Q: What does r²SCAN give for AgPtO3 (R-3)?
A: The energy above the convex hull is 64 meV per atom, the cohesion energy is 3.81 eV atom⁻¹, the electronic density of states at the Fermi level N(E_F) is 0.51 per eV per atom, the Sommerfeld constant without mass enhancement is 5.95 mJ/(mol K²), the mass density is 9.22 g cm⁻³ and the SOC-corrected formation energy is -0.422 eV atom⁻¹.

Q: What does r²SCAN give for tetragonal Al₁₆Hf₄Ni₃ (No. 123)?
A: The energy above the convex hull is 101 meV per atom, the cohesion energy is 4.62 eV atom⁻¹, the electronic density of states at the Fermi level N(E_F) is 0.39 per eV per atom, the Sommerfeld constant without mass enhancement is 20.9 mJ/(mol K²), the mass density is 5.96 g cm⁻³ and the SOC-corrected formation energy is -0.407 eV atom⁻¹.

Task: estimate the r²SCAN result for orthorhombic AgLaPd (No. 62).
Answer: energy above the convex hull 0.0 meV per atom, cohesion energy 4.27 eV atom⁻¹, electronic density of states at the Fermi level N(E_F) 0.48 per eV per atom, Sommerfeld constant without mass enhancement 3.39 mJ/(mol K²) and mass density 8.62 g cm⁻³

Q: What does r²SCAN give for rhombohedral Cm₆HfO₁₂ (No. 148)?
A: The energy above the convex hull is 0.0 meV per atom, the cohesion energy is 6.77 eV atom⁻¹, the electronic density of states at the Fermi level N(E_F) is 0.35 per eV per atom, the Sommerfeld constant without mass enhancement is 0.99 ×10⁻⁴ k_B/K per atom, the mass density is 11.05 g cm⁻³ and the total magnetization is 40 μB per formula unit.

Q: What does r²SCAN give for tetragonal CoCu₄Pd₅ (No. 123)?
A: The energy above the convex hull is 17 meV per atom, the cohesion energy is 4.17 eV atom⁻¹, the electronic density of states at the Fermi level N(E_F) is 0.47 per eV per atom, the Sommerfeld constant without mass enhancement is 11.0 mJ/(mol K²) and the mass density is 10.57 g cm⁻³.

Q: What does r²SCAN give for monoclinic GaSc₃Te₂ (No. 12)?
A: The energy above the convex hull is 48 meV per atom, the cohesion energy is 4.34 eV atom⁻¹, the electronic density of states at the Fermi level N(E_F) is 0.21 per eV per atom, the Sommerfeld constant without mass enhancement is 2.94 mJ/(mol K²), the mass density is 5.24 g cm⁻³ and the SOC-corrected formation energy is -1.088 eV atom⁻¹.

Q: What does r²SCAN give for Ba2Mg9In3 (C2/c)?
A: The energy above the convex hull is 4 meV per atom, the cohesion energy is 2.15 eV atom⁻¹, the electronic density of states at the Fermi level N(E_F) is 0.32 per eV per atom, the Sommerfeld constant without mass enhancement is 10.8 mJ/(mol K²) and the mass density is 3.76 g cm⁻³.

Task: estimate the r²SCAN result for Nb2V3Al (P63/mmc).
Answer: energy above the convex hull 77 meV per atom, cohesion energy 5.24 eV atom⁻¹, electronic density of states at the Fermi level N(E_F) 1.01 per eV per atom, Sommerfeld constant without mass enhancement 14.34 mJ/(mol K²) and mass density 6.67 g cm⁻³

Q: What does r²SCAN give for Nb18P3O50 (P1)?
A: The energy above the convex hull is 53 meV per atom, the cohesion energy is 6.54 eV atom⁻¹, the electronic density of states at the Fermi level N(E_F) is 0.13 per eV per atom, the Sommerfeld constant without mass enhancement is 21.3 mJ/(mol K²) and the mass density is 4.41 g cm⁻³.

Q: What does r²SCAN give for tetragonal Au₃BaGa (No. 129)?
A: The energy above the convex hull is 0.0 meV per atom, the cohesion energy is 3.67 eV atom⁻¹, the electronic density of states at the Fermi level N(E_F) is 0.23 per eV per atom, the Sommerfeld constant without mass enhancement is 2.70 mJ/(mol K²), the mass density is 11.18 g cm⁻³ and the SOC-corrected formation energy is -0.629 eV atom⁻¹.

Task: estimate the r2SCAN+rVV10 result for Ag4Sb3Se8 (R-3m).
Answer: energy above the convex hull 74 meV per atom, cohesion energy 2.97 eV atom⁻¹, electronic density of states at the Fermi level N(E_F) 0.61 per eV per atom, Sommerfeld constant without mass enhancement 21.6 mJ/(mol K²), mass density 6.31 g cm⁻³ and SOC-corrected formation energy -0.123 eV atom⁻¹

Task: estimate the r²SCAN result for CaHgPb (P63/mmc).
Answer: energy above the convex hull 96 meV per atom, cohesion energy 2.22 eV atom⁻¹, electronic density of states at the Fermi level N(E_F) 0.31 per eV per atom, Sommerfeld constant without mass enhancement 2.16 mJ/(mol K²), mass density 8.70 g cm⁻³ and SOC-corrected formation energy -0.472 eV atom⁻¹